Calculated properties

Q: What does hybrid DFT (HSE06) give for monoclinic CdAg2GeS3Se [Cm]?
A: The volume per atom is 24.0 Å3/atom.